DFT results

| compound | space group | theory | minimum manganese–palladium bond distance d_min [Å] | minimum manganese–platinum bond distance d_min [Å] |
|---|---|---|---|---|
| Mn2PdPt3 | Pmc2_1, No. 26 | r²SCAN | 2.69 | 2.70 |